Calculated properties

* MnNiRhGe (No. 216): r2SCAN meta-GGA formation energy -0.4 eV/atom
* ZnTe co-doped with 10^20.2 cm⁻³ P and 10^17 cm⁻³ Cl and grown at 400 °C with an anion share of 0.3: VASP (PBEsol) (remark: in holes, at the solubility limit) log10 of the doping limit per cm³ 19.13